DFT results

r2SCAN predicts that PbSe3Ti (P4mm) has a volume of the conventional unit cell of 142.5 Å³ and a number of formula units Z of 1.
HSE06 gives Ba4Mg3Cu (P4/mmm) a volume of the conventional unit cell of 316.2 Å³, a number of atoms in the cell of 8 and a volume per atom of 39.52 Å³.
PET-OMat-S (machine-learned potential) gives HfZrO4 (P21212) a volume of the conventional unit cell of 151.0 Å³ and a number of atoms in the cell of 12.
r2SCANh predicts that chalcopyrite-type GeP2Zn has a volume of the conventional unit cell (16 atoms) of 317.6 Å³.
r2SCAN gives Al2NbNi8Ta (P-4m2) a volume of the conventional unit cell (12 atoms) of 145.7 Å³.
vdW-DF3-opt1 gives Au2S3Si (Cc) a volume of the conventional unit cell (24 atoms) of 495.2 Å³ and a volume per atom of 20.63 Å³.
r2SCAN+U predicts that O6TiV2 (C2/m) has a volume of the conventional unit cell (18 atoms) of 225.9 Å³.
r2SCAN predicts that Au2Cs4O (C2/m) has a volume of the conventional unit cell of 534.7 Å³, a number of formula units Z of 2 and a volume per atom of 38.19 Å³.
r2SCAN+rVV10 predicts that orthorhombic CuS has a volume of the conventional unit cell (24 atoms) of 395.8 Å³.
HSE06 predicts that HfNi5 (Cmmm) has a volume of the conventional unit cell of 143.1 Å³ and a number of formula units Z of 2.
r2SCAN predicts that N2O2Sc3Ti (R-3m) has a volume of the conventional unit cell (hexagonal axes, 24 atoms) of 256.6 Å³.
vdW-DF2 predicts that D022 Al3V has a volume of the conventional unit cell of 120.9 Å³ and a number of atoms in the cell of 8.
PBEsol predicts that Ag7AuInSb (Pm) has a volume of the conventional unit cell (10 atoms) of 187.2 Å³ and a volume per atom of 18.72 Å³.
PBEsol gives HfMoN3Nb (Imm2) a volume of the conventional unit cell (Z = 2) of 128.5 Å³ and a volume per atom of 10.71 Å³.
r2SCAN gives Fe2N (P-1) a volume of the conventional unit cell (Z = 4) of 122.6 Å³.
r2SCAN+D3(BJ)-ATM gives Cl3H3S3TiZr2 (Cm) a volume of the conventional unit cell (24 atoms) of 392.1 Å³.
r2SCAN gives La6MgSn (P4/mmm) a volume of the conventional unit cell of 264.2 Å³ and a number of atoms in the cell of 8.
r2SCAN gives AlLa12Lu2O4Y (Pmm2) a volume of the conventional unit cell of 544.1 Å³ and a number of atoms in the cell of 20.
HSE06+D3 gives FO5PbSeV (Pbca) a volume of the conventional unit cell of 1018 Å³ and a number of formula units Z of 8.
MS2 predicts that YZn2 (Fd-3m) has a volume of the conventional unit cell of 444.7 Å³ and a number of formula units Z of 8.
r2SCAN gives H3NiPd11Tl4 (Pmmm) a volume of the conventional unit cell (19 atoms) of 268.3 Å³ and a volume per atom of 14.12 Å³.
r2SCAN gives La3Si2 (P4/mbm) a volume of the conventional unit cell of 283.2 Å³ and a number of formula units Z of 2.
LDA gives La2O3 (Pbcn) a volume of the conventional unit cell of 332.7 Å³, a number of formula units Z of 4 and a volume per atom of 16.63 Å³.
PBE predicts that SSeZn2 (R3m) has a volume of the conventional unit cell (hexagonal axes) of 261.6 Å³ and a number of formula units Z of 3.